Calculated properties

Compound & Symmetry & Functional & Result \\
\hline
Ag2In4BiSbSe4 & C222, no. 21 & BEEF-vdW & volume of the unit cell 792.6 Å³; number of formula units Z 2; volume per atom 33.02 Å³ \\
Mg6AuAl3 intermetallic & P63mc, no. 186 & PBEsol & cell volume 408.2 Å³; number of atoms in the cell 20 \\
calcium magnesium germanide (CaMg2Ge2) & I4/mmm, no. 139 & PBEsol & unit cell volume (10 atoms) 218.9 Å³ \\
titanium tin oxide (TiSn3O8) & I-42m, no. 121 & PBE & conventional cell volume (24 atoms) 275.4 Å³; volume per atom 11.48 Å³ \\
Pb2CdS2Se & P-3m1 & PBEsol & unit cell volume (Z = 1) 146.5 Å³ \\
silver copper manganese fluoride (Ag6CuMn5F36) & P-1, no. 2 & r2SCAN+U & unit cell volume 607.2 Å³; number of formula units Z 1 \\
rubidium manganese oxide (RbMnO2) & P1, no. 1 & PBE+U & unit cell volume (24 atoms) 434.4 Å³ \\
hafnium indium nitride (Hf3InN4) & Pm-3m, no. 221 & PBEsol & volume of the conventional unit cell (Z = 1) 94.12 Å³ \\
RuCo2NiSi8 & C2/m & r2SCAN & unit cell volume (24 atoms) 316.0 Å³ \\
Ta9W12SnBi intermetallic & I4/mmm, no. 139 & r2SCAN & unit cell volume 1635 Å³; number of atoms in the cell 92 \\
C15H14N2O & P-1, no. 2 & r2SCAN+rVV10 & unit cell volume (64 atoms) 568.3 Å³ \\
strontium palladium phosphide (SrPd2P2) & I4/mmm, no. 139 & rev-vdW-DF2 & unit-cell volume (Z = 2) 178.7 Å³ \\
Cu2GeO3 & Cc, no. 9 & MACE-MPA-0 (machine-learned potential) & volume of the unit cell 312.1 Å³; number of atoms in the cell 24 \\
InGa2AsSb2 & P3m1, no. 156 & PBE & conventional cell volume 180.2 Å³; number of formula units Z 1 \\
thallium protactinium oxide (TlPaO4) & P-4m2, no. 115 & PBEsol & unit-cell volume 79.50 Å³; number of atoms in the cell 6 \\
InGa4AlNP5 & Cm & GFN1-xTB (tight binding) & volume of the conventional unit cell (Z = 2) 506.3 Å³; volume per atom 21.10 Å³ \\